r²SCAN predicts that orthorhombic BiSc2MoO8 in Cmmm, orthorhombic has a volume of the unit cell of 298.6 Å³, a number of formula units Z of 2 and a volume per atom of 12.44 Å³.

r²SCAN gives monoclinic Ag7In3 in C2/m, monoclinic a cell volume V (20 atoms) of 373.2 Å³.

PET-OMat-S (machine-learned potential) gives tetragonal InAgGa2S4 in I4/m, tetragonal a volume of the unit cell (Z = 2) of 367.7 Å³.

r²SCAN gives monoclinic LiMg2CoFeS5 in C2, monoclinic a unit-cell volume of 823.6 Å³ and a number of formula units Z of 4.

LDA gives Na2BiAsSnS6 in P3 a unit-cell volume of 246.7 Å³, a number of formula units Z of 1 and a volume per atom of 22.43 Å³.

r²SCAN+D3(BJ) gives trigonal SnMo3S7Te in P3m1, trigonal a volume of the unit cell of 237.4 Å³, a number of formula units Z of 1 and a volume per atom of 19.78 Å³.

PET-MAD-S 1.6 (machine-learned potential) predicts that orthorhombic TiVCo2Si2 in Pmn2_1, orthorhombic has a cell volume (Z = 2) of 146.7 Å³.

PBEsol predicts that trigonal ZrMoCN in P3m1, trigonal has a volume of the unit cell (Z = 1) of 45.40 Å³.

HSE06 gives cubic MnRhCoGe in F-43m, cubic a unit cell volume (16 atoms) of 210.1 Å³ and a volume per atom of 13.13 Å³.

PBEsol gives CrFe2Ru in I4/mmm (remark: doubtful) a unit cell volume of 90.41 Å³ and a number of formula units Z of 2.

rVV10 gives trigonal InAl2B5N8 in P3m1, trigonal a unit cell volume of 180.7 Å³, a number of atoms in the cell of 16 and a volume per atom of 11.30 Å³.

PET-OMAD-S (machine-learned potential) gives NaCl-type lanthanum monoarsenide a conventional cell volume of 231.3 Å³ and a number of atoms in the cell of 8.

HSE06+D3(BJ) predicts that rhombohedral InGaSSe in R3m, rhombohedral has a conventional cell volume (hexagonal axes) of 582.7 Å³, a number of formula units Z of 6 and a volume per atom of 24.28 Å³.

PBE gives cubic LiPt7 in Fm-3m, cubic a unit cell volume of 484.2 Å³, a number of formula units Z of 4 and a volume per atom of 15.13 Å³.

HISS predicts that WRu2 in P-1 has a cell volume V of 84.93 Å³ and a number of formula units Z of 2.

r²SCAN gives orthorhombic BaCaMg2P2H2 in Imma, orthorhombic a cell volume of 635.4 Å³, a number of formula units Z of 4 and a volume per atom of 19.86 Å³.

r²SCAN+rVV10 gives cubic trifluoramine (NF3) in I23, cubic a unit cell volume of 522.9 Å³ and a number of atoms in the cell of 32.

PET-OMat-S (machine-learned potential) predicts that tetragonal Hf2WCrN2 in P4mm, tetragonal has a cell volume of 75.79 Å³ and a number of atoms in the cell of 6.

SCAN gives orthorhombic vanadium oxymonochloride (VOCl) in Pmmn, orthorhombic a conventional cell volume (6 atoms) of 100.1 Å³ and a volume per atom of 16.68 Å³.

r²SCAN predicts that trigonal CaZn2As2 in P-3m1, trigonal has a volume of the conventional unit cell of 104.2 Å³ and a number of formula units Z of 1.

PBEsol predicts that orthorhombic Bi2Se2Te in Immm, orthorhombic has a cell volume (Z = 2) of 334.2 Å³.

r²SCAN predicts that Ta2S5 in Cmmm has a unit cell volume of 344.4 Å³, a number of formula units Z of 2 and a volume per atom of 24.60 Å³.

EAM (force field) gives trigonal CoAg2Al5 in P-3m1, trigonal (remark: doubtful: it relaxed to a cell whose proportions differ from the given one's by over 8%) a unit-cell volume of 128.7 Å³, a number of formula units Z of 1 and a volume per atom of 16.09 Å³.

PET-OMAD-S (machine-learned potential) gives tetragonal NbMoRu2 in P4/mmm, tetragonal a unit cell volume (4 atoms) of 59.54 Å³.

SevenNet-0 (machine-learned potential) predicts that cubic BaSrTiRuO6 in F-43m, cubic has a unit cell volume of 513.3 Å³ and a number of atoms in the cell of 40.

r²SCAN gives LuTiVB6 in P6/mmm a conventional cell volume (Z = 2) of 162.0 Å³.

rev-vdW-DF2 predicts that hexagonal MoSSe in P-6m2, hexagonal has a volume of the conventional unit cell of 114.7 Å³, a number of atoms in the cell of 6 and a volume per atom of 19.11 Å³.

PBEsol gives Zr2PdS6 in P-1 a volume of the unit cell (9 atoms) of 178.5 Å³.

r²SCAN predicts that trigonal In3GaAl2As6 in P3m1, trigonal has a volume of the conventional unit cell of 307.1 Å³ and a number of atoms in the cell of 12.

r²SCAN-L predicts that tetragonal BaCa2Mg in P4/mmm, tetragonal has a cell volume V of 164.7 Å³ and a number of formula units Z of 1.

r²SCAN+rVV10 predicts that cubic digold sulfide (Au2S) in Pn-3m, cubic has a cell volume V of 144.7 Å³, a number of formula units Z of 2 and a volume per atom of 24.12 Å³.

r²SCAN predicts that orthorhombic NiZrWN4 in Pnma, orthorhombic has a volume of the unit cell (28 atoms) of 346.1 Å³ and a volume per atom of 12.36 Å³.